Simulation summary

We ran HSEsol+SOC on CsK3Cu3Ag (space group Pmm2) and found that its cell volume V is 282.6 Å³ and its number of atoms in the cell is 8.